InAlO3 (space group P63/mmc) by G0W0 with the Bethe-Salpeter equation (from r²SCAN) -> G0W0-BSE energy of the first direct exciton 4.95 eV, theoretical electron–hole binding energy counted in the optical gap E$_{opt}$ 0.31 eV